Computed values

Within r2SCAN meta-GGA, La5YN6 (space group C2/m, #12) is found to have an elastic constant C44 of 74.2 GPa, an elastic constant C55 of 74.9 GPa, an elastic constant C66 of 73.5 GPa, an elastic constant C15 of 2.6 GPa, an elastic constant C25 of -3.7 GPa and an elastic constant C35 of -0.3 GPa.

SrZnO2 (space group R-3m, #166) (+1% isotropic strain within the (10-10) plane) was studied in r2SCAN meta-GGA, where its out-of-plane strain normal to (10-10) equals -1.062 %.

Within r2SCAN meta-GGA, Ca2Al7Ga (space group C222, #21) is found to have a mean density of states in a window of roughly ±0.4 eV centred on EF of 0.274 states/eV per atom.

Cd3Ir2Ag (space group P4/mmm, #123) was studied in HSE06 hybrid DFT, where its calculated electronic band gap equals 0.00 eV.

AgMg2F5 (space group Cmcm) was studied in r2SCAN meta-GGA (remark: without LO-TO splitting), where its highest phonon wavenumber at q = 0 (without LO–TO splitting) equals 535 cm-1.

Within r2SCAN meta-GGA, Sn2Pb2S3Se (space group Cm, #8) is found to have a volume per atom of 26.8 Å³ per atom.

Within r2SCAN meta-GGA, InGa2N3 (space group Cmc2_1, #36) is found to have a dE_g/dP of 29.7 meV/GPa, a calculated hydrostatic deformation potential of the gap (dE_g/dlnV) of -5.25 eV, a calculated derivative of the smallest direct gap with respect to ln V of -5.25 eV and a bulk modulus (K) of 176 GPa.

the InxAl1−xP (x = 0.125)–InxAl1−xP (x = 0.25) heterointerface on GaP(110) was studied in HSE06 + SOC, where its conduction-band offset (In0.25Al0.75P minus In0.125Al0.875P) equals -0.025 eV, its valence-band offset (In0.125Al0.875P minus In0.25Al0.75P) equals -0.143 eV, its calculated energy gap of In0.125Al0.875P equals 2.013 eV and its calculated energy gap of In0.25Al0.75P equals 1.845 eV.